Calculated properties

Within DFT-PBEsol, La2Fe2O3S2 (space group I4/mmm, no. 139) (in the ferromagnetic phase) (remark: doubtful) is found to have a net magnetization of 0.74 μB/atom.

Ni12O13 (space group R-3, no. 148) was studied in DFT-HSE06 (remark: the magnetic order is undecided), where its net magnetization equals 0.00 μB/atom.

Zn2Sn2AsP3 (space group C2) was studied in r²SCANh, where its net magnetization equals 0.00 μB/atom.

Within r²SCAN+rVV10, Y5Bi2Sb2 (space group Cmce, no. 64) is found to have a net magnetization of 0.28 μB/atom.

Cr2Ru5Ir (space group Amm2, no. 38) was studied in DFT-r2SCAN, where its net magnetization equals 0.21 μB/atom.

Within r²SCAN+U, MnGa2SbO8 (space group Cmmm, no. 65) is found to have a net magnetization of 0.17 μB/atom.

Cr2NiRh6 (space group C2/m) was studied in DFT-r2SCAN, where its net magnetization equals 0.23 μB/atom.

CuCdO2 (space group Pmma) was studied in r²SCAN+U, where its net magnetization equals 0.00 μB/atom.

wolframite-type ScNbO4 (space group P2/c, no. 13) was studied in r²SCAN+rVV10, where its net magnetization equals 0.00 μB/atom.

Ba2CuMgCr2F14 (space group C2/c, no. 15) was studied in r²SCAN+U, where its net magnetization equals 0.25 μB/atom.

Within DFT-r2SCAN, Sr2GdIrO6 (space group C2/m, no. 12) is found to have a net magnetization of 0.50 μB/atom.

Within DFT-r2SCAN, BiInSeS2 (space group Pnma) is found to have a net magnetization of 0.00 μB/atom.

Within DFT-r2SCAN, La3CoSiS7 (space group P63, no. 173) is found to have a net magnetization of 0.00 μB/atom.

Within PBEsol+U, MgCd2CuO4 (space group Cmmm) is found to have a net magnetization of 0.12 μB/atom.

La10ZnSi5 (space group Fmm2, no. 42) was studied in DFT-r2SCAN, where its net magnetization equals 0.07 μB/atom.

Within DFT-PBEsol, CoPdNi4 (space group P3m1, no. 156) (under uniaxial strain of +1.2% in the [11-20] direction) is found to have a net magnetization of 0.76 μB/atom.